First-principles data

KH4F5 [P4/nbm, #125]
functional: r2SCAN+rVV10
unit cell volume (Z = 2): 237.4 Å³
volume per atom: 11.87 Å³

Au6AgIn3 [P21/m, #11]
functional: DFT (PBEsol)
cell volume V: 391.0 Å³
number of formula units Z: 2
volume per atom: 19.55 Å³

LiZrRuP [F-43m, #216]
functional: DFT (r2SCAN)
unit cell volume (16 atoms): 225.6 Å³
volume per atom: 14.10 Å³

RuCo2Ni2Si10 [R3m]
functional: DFT (r2SCAN)
unit cell volume (hexagonal axes, 45 atoms): 588.9 Å³
volume per atom: 13.09 Å³

Rb2InGaAs2O [Cm]
functional: MACE-MPA-0+D3(BJ) (machine-learned potential)
unit cell volume: 354.1 Å³
number of formula units Z: 2

BiS2 [C2/m, #12]
functional: HSE06+D3
unit cell volume (Z = 8): 539.3 Å³

PtCdAg2 [P4mm, #99]
functional: DFT (r2SCAN)
unit-cell volume (Z = 1): 68.97 Å³

Ta [Pm-3n, #223]
functional: PET-OMAD-S (machine-learned potential)
cell volume (8 atoms): 143.8 Å³
volume per atom: 17.97 Å³

In4AlPAs4 [Imm2, #44]
functional: DFT (PBEsol)
cell volume V: 528.7 Å³
number of formula units Z: 2
volume per atom: 26.44 Å³

LuZn2Ga [Cmcm]
functional: PET-OMat-S (machine-learned potential)
unit cell volume: 287.1 Å³
number of formula units Z: 4

LiInO2 [Pna21, #33]
functional: r2SCAN+rVV10
cell volume V: 200.6 Å³
number of formula units Z: 4

CsRu2P2 [I4/mmm, #139]
functional: DFT (r2SCAN)
cell volume (10 atoms): 229.6 Å³

Zn2SeTe [R-3m, #166]
functional: hybrid DFT (HSE06)
volume of the unit cell (hexagonal axes): 509.7 Å³
number of formula units Z: 6

Zn2TiGeO6 [R3]
functional: DFT (PBEsol)
unit cell volume (hexagonal axes, 30 atoms): 296.3 Å³

Sr5La19Bi3S29 [P1, #1]
functional: DFT (r2SCAN)
unit cell volume: 1424 Å³
number of atoms in the cell: 56

ScTi3Bi2P2 [P3m1]
functional: DFT (r2SCAN)
unit cell volume: 157.4 Å³
number of formula units Z: 1

Cs2NbVO6 [P21/m, #11]
functional: r2SCAN+rVV10
unit-cell volume: 388.0 Å³
number of atoms in the cell: 20

Li3YAs2 [C2/m, #12]
functional: DFT (r2SCAN)
volume of the conventional unit cell (Z = 2): 209.5 Å³
volume per atom: 17.46 Å³

Sr3Ir8PbGe6Si2 [P4mm, #99]
functional: DFT (r2SCAN)
cell volume V: 372.8 Å³
number of atoms in the cell: 20
volume per atom: 18.64 Å³

Cu2SiTe3 [Imm2, #44]
functional: hybrid DFT (HSE06)
unit cell volume (Z = 2): 315.7 Å³
volume per atom: 26.31 Å³

VCoAs [Pnma, #62]
functional: DFT (PBEsol)
unit cell volume: 148.1 Å³
number of atoms in the cell: 12
volume per atom: 12.34 Å³

HgSeO2F [P-1, #2]
functional: r2SCAN+rVV10
unit-cell volume (10 atoms): 188.6 Å³

VZn2Ga [P4/mmm]
functional: HSE12s+SOC
cell volume (Z = 1): 55.83 Å³
volume per atom: 13.96 Å³

tetragonal SrTiO3 [I4/mcm, #140]
functional: DFT (PBEsol)
cell volume V (Z = 4): 235.4 Å³

ordered Al0.125In0.125Ga0.75Te0.75S0.25 [Cm, #8]
functional: rev-vdW-DF2
volume of the conventional unit cell (32 atoms): 931.3 Å³

CaScZn2Ge2 [P-3m1, #164]
functional: DFT (r2SCAN)
unit cell volume: 118.3 Å³
number of formula units Z: 1

Fe5BGe2 [I4/mcm, #140]
functional: PET-OMat-S (machine-learned potential)
unit cell volume (Z = 4): 361.3 Å³

β-Sn3N4
functional: MACE-MPA-0 (machine-learned potential)
unit cell volume: 239.0 Å³
number of atoms in the cell: 14
volume per atom: 17.07 Å³

CuPt5S8 [F-43m, #216]
functional: DFT (r2SCAN)
cell volume V (Z = 4): 997.4 Å³

Cs2SO3 [P-3m1, #164]
functional: SevenNet-l3i5 (machine-learned potential)
volume of the conventional unit cell: 291.1 Å³
number of formula units Z: 2

ordered Si0.5Ge0.25Sn0.25 [P-4m2, #115]
functional: DFT (PBEsol)
unit cell volume (4 atoms): 96.01 Å³

In2GeO2N2 [Imma, #74]
functional: r2SCAN+rVV10
unit cell volume: 342.2 Å³
number of atoms in the cell: 28